DFT (r2SCAN) gives TlGaSe2-type thallium indium disulfide a unit cell volume of 1821 Å³ and a number of atoms in the cell of 64. PET-OMat-S (machine-learned potential) gives tetragonal Al$_{4}$CN$_{2}$S (I-42m) a unit cell volume of 205.8 Å³ and a number of formula units Z of 2. DFT-PBEsol gives Cu4Zn2Ge2S4TeSe3 (P1) a unit cell volume (16 atoms) of 324.7 Å³. hybrid DFT (HSE06) gives orthorhombic CdMgO$_{2}$ (Cmc2$_{1}$) a unit cell volume (16 atoms) of 208.4 Å³ and a volume per atom of 13.03 Å³. r2SCAN+SOC predicts that rhombohedral Cs$_{2}$RbMg$_{3}$H$_{9}$ (R-3m) has a unit cell volume (hexagonal axes) of 725.8 Å³ and a number of atoms in the cell of 45. DFT (r2SCAN) gives ZnBe3Te4 (P-43m) a unit cell volume (Z = 1) of 192.8 Å³ and a volume per atom of 24.10 Å³. SevenNet-l3i5 (machine-learned potential) predicts that orthorhombic Ca$_{3}$HfZr$_{2}$O$_{9}$ (Cmmm) has a unit cell volume (30 atoms) of 427.4 Å³. PET-OMat-S (machine-learned potential) predicts that orthorhombic WMoSiGe$_{3}$ (Amm2) has a unit cell volume (12 atoms) of 179.3 Å³ and a volume per atom of 14.95 Å³. DFT (r2SCAN) gives hexagonal Ca$_{3}$In (P6$_{3}$/mmc) a unit cell volume (8 atoms) of 263.1 Å³. DFT (r2SCAN) predicts that orthorhombic Y$_{2}$AuAg (Amm2) has a unit cell volume of 193.4 Å³, a number of formula units Z of 2 and a volume per atom of 24.18 Å³. PBE+U predicts that monoclinic MnVO$_{3}$ (Cc) has a unit cell volume (20 atoms) of 215.4 Å³. rev-vdW-DF2 predicts that rhombohedral Al$_{4}$NAsSb$_{2}$ (R3m) has a unit cell volume (hexagonal axes) of 558.0 Å³ and a number of atoms in the cell of 24. DFT-PBEsol predicts that WNi4 (Immm) has a unit cell volume (10 atoms) of 114.4 Å³. r2SCAN+SOC gives trigonal LaPt$_{2}$PdSi$_{2}$ (P-3m1) a unit cell volume of 108.2 Å³ and a number of atoms in the cell of 6. DFT (r2SCAN) gives Ca4Sn2SeS7 (Pm) a unit cell volume of 325.9 Å³ and a number of formula units Z of 1. vdW-DF2 predicts that tetragonal Rh$_{2}$CoIn (I4/mmm) has a unit cell volume of 130.9 Å³, a number of formula units Z of 2 and a volume per atom of 16.36 Å³. PET-OMat-S (machine-learned potential) predicts that tetragonal LaAgGa$_{2}$Al (I-4m2) has a unit cell volume (10 atoms) of 208.1 Å³ and a volume per atom of 20.81 Å³. DFT-PBEsol gives tetragonal Y$_{2}$LuRu$_{2}$In (I4/mmm) a unit cell volume of 499.1 Å³, a number of atoms in the cell of 24 and a volume per atom of 20.80 Å³. DFT (r2SCAN) gives B2 MgAu (Pm-3m) a unit cell volume of 35.00 Å³ and a number of atoms in the cell of 2. hybrid DFT (HSE06) gives orthorhombic Li$_{3}$PSe$_{4}$ (lithium tetraselenophosphate) (Pmn2$_{1}$) a unit cell volume (16 atoms) of 371.1 Å³. DFT-PBEsol predicts that monoclinic Cu$_{5}$PdIn$_{2}$SnSb (Pm) has a unit cell volume of 169.7 Å³ and a number of atoms in the cell of 10. hybrid DFT (HSE06) predicts that tetragonal CuInCl$_{4}$ (I-4) (remark: doubtful: it relaxed to a cell whose proportions differ from the given one's by over 8%) has a unit cell volume of 361.7 Å³ and a number of formula units Z of 2. DFT-PBEsol gives rhombohedral WSe$_{3}$O$_{12}$ (R-3) a unit cell volume (hexagonal axes, Z = 3) of 495.3 Å³. r2SCAN+rVV10 predicts that monoclinic ScGe$_{3}$As$_{5}$ (P2$_{1}$/m) has a unit cell volume of 438.7 Å³ and a number of formula units Z of 2.